[r2SCANh] brownmillerite dicalcium ferrite (remark: in its own antiferromagnetic order): net magnetic moment = 0.00 μB per formula unit
[r2SCAN] iron arsenide (FeAs) (#194): net magnetic moment = 0.00 μB per formula unit
[PBE] calcium diantimonide (CaSb2) (#11): net magnetic moment = 0.00 μB per formula unit
[r2SCANh] Li3Na3OS2 (#119): net magnetic moment = 0.00 μB per formula unit
[MS-B86bl] CoNi2 (#71): net magnetic moment = 3.10 μB per formula unit
[HSE06] galenobismutite (Bi2PbS4): net magnetic moment = 0.00 μB per formula unit
[r2SCAN] AsRh2SbSr (#107): net magnetic moment = 0.00 μB per formula unit
[r2SCAN] Na2B2Te3O13 (P1): net magnetic moment = 0.00 μB per formula unit
[HSE06+D3] Bi3Al3W2S13 (P312): net magnetic moment = 0.00 μB per formula unit
[r2SCAN+rVV10] S6Sb3Sc (#55): net magnetic moment = 0.00 μB per formula unit
[r2SCAN] Cl2GaLiTe (#31): net magnetic moment = 0.00 μB per formula unit
[r2SCAN] CaIn5Mn (#123): net magnetic moment = 3.53 μB per formula unit
[r2SCAN] CS4Sc5 (#87): net magnetic moment = 0.00 μB per formula unit
[r2SCAN] K6NiO5Pb (#2) (remark: another spin order may be lower): net magnetic moment = 2.00 μB per formula unit
[PBEsol] CaN4NaTa2 (#166): net magnetic moment = 0.00 μB per formula unit
[r2SCAN] CsH8Re (#12): net magnetic moment = 0.00 μB per formula unit